First-principles data

GdAg2 in I4/mmm / PBE0 / unit cell volume (6 atoms) 133.2 Å³
Sr8Ru4WTeO24 in P2/m / r2SCAN / unit cell volume 488.3 Å³ / number of formula units Z 1 / volume per atom 12.85 Å³
VS in P-6m2 / r2SCAN / conventional cell volume (Z = 1) 26.30 Å³
VOBr in Pmmn / r2SCAN+U+rVV10 / cell volume V 108.2 Å³ / number of atoms in the cell 6 / volume per atom 18.03 Å³
rock-salt HoBi / r2SCAN / unit cell volume 247.0 Å³ / number of formula units Z 4
CaPdGe2 in Immm / r2SCAN / volume of the conventional unit cell (Z = 8) 633.3 Å³
(NH4)2V(NH3)Cl5 in Pnma / r2SCAN+U+rVV10 / unit cell volume (80 atoms) 948.0 Å³
Zn2Sb2O7 in C2/m / PET-OMat-S (machine-learned potential) / unit cell volume (Z = 2) 330.8 Å³ / volume per atom 15.04 Å³
NbON in C2/m / r2SCAN / cell volume 322.1 Å³ / number of atoms in the cell 24
Sc4InN3 in P6_3/mmc / r2SCAN / cell volume V 227.0 Å³ / number of formula units Z 2 / volume per atom 14.19 Å³
Ga2AlBSb4 in P3m1 / HSE06 / unit cell volume (Z = 1) 209.4 Å³
B13Si2 in R-3m / PET-OMAD-S (machine-learned potential) / unit-cell volume (hexagonal axes, 45 atoms) 405.0 Å³